Computed values

TaNbO5 (space group Cm, monoclinic) by DFT-HSE06 => calculated band gap 4.39 eV
CsK2TaPo4 (space group I-42m) by r2SCAN+rVV10 => calculated band gap 1.18 eV
ScGa2N3 (space group Immm, orthorhombic), cell parameters taken from ScIn2N3 by DFT-PBEsol => calculated band gap 0.34 eV
Mg3Ga4O9 (space group C2/m, monoclinic) by DFT-HSE06 => calculated band gap 3.96 eV